{"formula": "GeSbTe", "sg": "#52", "xc": "r2SCAN+D3(BJ)", "cell volume V [Å³]": 779.7, "number of formula units Z": 8}
{"formula": "GdTe", "sg": "P-6m2", "xc": "r2SCAN", "cell volume V [Å³]": 61.00, "number of atoms in the cell": 2}
{"formula": "Al2PAs", "sg": "P4/mmm", "xc": "PET-MAD-S 1.6 (machine-learned potential)", "unit cell volume (4 atoms) [Å³]": 69.00}
{"formula": "AlB3P4", "sg": "P-43m", "xc": "GFN1-xTB (tight binding)", "unit cell volume (Z = 1) [Å³]": 114.7, "volume per atom [Å³]": 14.33}
{"formula": "chalcopyrite GaAlN₂", "xc": "PBEsol", "unit cell volume [Å³]": 174.6, "number of formula units Z": 4}
{"formula": "Sn₅Si₆", "sg": "#15", "xc": "PBE", "unit-cell volume [Å³]": 1000, "number of formula units Z": 4}
{"formula": "C1b MnRhSb", "xc": "SevenNet-l3i5 (machine-learned potential)", "unit cell volume (Z = 4) [Å³]": 228.3, "volume per atom [Å³]": 19.03}
{"formula": "InGa3Al4As8", "sg": "C2", "xc": "GFN1-xTB (tight binding)", "cell volume V [Å³]": 732.4, "number of formula units Z": 2}
{"formula": "ScZr₂Ag₃Al₃", "sg": "#38", "xc": "HISS+SOC", "conventional cell volume [Å³]": 337.0, "number of atoms in the cell": 18, "volume per atom [Å³]": 18.72}
{"formula": "NpP₂BrO₈", "sg": "#2", "xc": "r2SCAN", "unit-cell volume [Å³]": 199.0, "number of formula units Z": 1}
{"formula": "InGa4AlP6", "sg": "Pmm2", "xc": "PBEsol", "unit-cell volume (Z = 1) [Å³]": 251.7}
{"formula": "LuYAl₂O₆", "sg": "#44", "xc": "r2SCAN", "cell volume [Å³]": 200.3, "number of formula units Z": 2}
{"formula": "Sc₆SnGeN", "sg": "#216", "xc": "PBEsol", "volume of the unit cell (Z = 4) [Å³]": 673.5}
{"formula": "CaSmPd2As2", "sg": "P-3m1", "xc": "PET-OMat-S (machine-learned potential)", "conventional cell volume (6 atoms) [Å³]": 129.8}
{"formula": "RuIr", "sg": "#221", "xc": "PBE", "cell volume [Å³]": 29.45, "number of atoms in the cell": 2, "volume per atom [Å³]": 14.72}
{"formula": "Ga₂AsCl", "sg": "#31", "xc": "r2SCAN", "unit cell volume [Å³]": 211.3, "number of atoms in the cell": 8, "volume per atom [Å³]": 26.41}
{"formula": "Ge₃Sn", "sg": "#160", "xc": "LDA", "volume of the unit cell (hexagonal axes) [Å³]": 300.1, "number of atoms in the cell": 12}
{"formula": "cubic PbZrO3", "sg": "Pm-3m", "xc": "PET-OMAD-S (machine-learned potential)", "unit cell volume [Å³]": 70.94, "number of formula units Z": 1}
{"formula": "CsNpNbO₆", "sg": "#74", "xc": "r2SCAN", "conventional cell volume [Å³]": 619.9, "number of atoms in the cell": 36}
{"formula": "TaCuSi", "sg": "#62", "xc": "r2SCAN", "conventional cell volume (12 atoms) [Å³]": 165.1}
{"formula": "LiCo₂O₄", "sg": "#10", "xc": "HSE06", "cell volume V (Z = 1) [Å³]": 64.75}
{"formula": "SnGe₄S₃Te₂", "sg": "#160", "xc": "PET-OMAD-S (machine-learned potential)", "volume of the conventional unit cell (hexagonal axes, 30 atoms) [Å³]": 687.2, "volume per atom [Å³]": 22.91}
{"formula": "In₄SbP₃", "sg": "#8", "xc": "PBEsol", "volume of the unit cell [Å³]": 440.1, "number of atoms in the cell": 16}
{"formula": "NaGaTe₂", "sg": "#140", "xc": "r2SCAN+rVV10", "conventional cell volume (16 atoms) [Å³]": 454.7}
{"formula": "CdZn₂HgTe₄", "sg": "#82", "xc": "Stillinger-Weber (force field)", "cell volume [Å³]": 495.9, "number of atoms in the cell": 16}
{"formula": "layered perovskite SRO214", "sg": "#139", "xc": "r2SCAN", "unit cell volume (Z = 2) [Å³]": 192.1, "volume per atom [Å³]": 13.72}
{"formula": "Cs₃HfTe₃I", "sg": "#173", "xc": "r2SCAN+rVV10", "volume of the unit cell [Å³]": 712.2, "number of formula units Z": 2}
{"formula": "LiB6C", "sg": "Cmce", "xc": "r2SCAN", "unit cell volume (64 atoms) [Å³]": 439.0, "volume per atom [Å³]": 6.860}
{"formula": "Re₂C", "sg": "#194", "xc": "PBE0", "unit cell volume (6 atoms) [Å³]": 68.16, "volume per atom [Å³]": 11.36}
{"formula": "HfAuGa", "sg": "#187", "xc": "PET-OMat-S (machine-learned potential)", "remark": "doubtful: the cell's symmetry or starting geometry may have kept it from a lower structure", "conventional cell volume [Å³]": 109.5, "number of atoms in the cell": 6, "volume per atom [Å³]": 18.25}
{"formula": "SrCm₂HfO₆", "sg": "#14", "xc": "r2SCAN", "unit-cell volume (20 atoms) [Å³]": 297.0}
{"formula": "Pt2Au3", "sg": "R-3m", "xc": "MACE-MPA-0 (machine-learned potential)", "cell volume (hexagonal axes, 15 atoms) [Å³]": 254.2}